First-principles data

A (100)-oriented surface of ruthenium monosilicide (RuSi) in C2/m (terminated by RuSi over RuSi) was studied in r²SCAN, where its tensile surface stress averaged over directions equals 3.9 N/m.

A (110)-oriented surface of FeSi-type ZrSb (terminated by Sb over ZrSb) was studied in r²SCAN, where its tensile surface stress averaged over directions equals 1.9 N/m.

Within r²SCAN, a (100)-oriented surface of Au1 Ga1 in Pnma (terminated by Ga over 2 Au) is found to have a tensile surface stress averaged over directions of 1.5 N/m.

Within r²SCAN, a (31-2)-oriented surface of S2 Sc4 Se3 in C2/m (terminated by S2 Sc4 Se3 over S2 Sc4 Se3) is found to have a tensile surface stress averaged over directions of 1.3 N/m.

A (10-10)-oriented surface of Ga1 Y1 Zn1 in P63/mmc (terminated by ZnGa over 2 Y) was studied in r²SCAN, where its tensile surface stress averaged over directions equals 2.2 N/m.

Within r²SCAN, a (001)-oriented surface of Mo1 Pt2 in Immm (terminated by Pt over Mo) is found to have a tensile surface stress averaged over directions of 3.6 N/m.

A (100)-oriented surface of Ca1 Si1 Sr1 in Pnma (terminated by Sr over Ca) was studied in r²SCAN, where its tensile surface stress averaged over directions equals 1.0 N/m.

The (0001) surface of hexagonal MnNiGe in P63/mmc (ending in half a plane of Mn over NiGe) was studied in r²SCAN, where its tensile surface stress averaged over directions equals 1.9 N/m.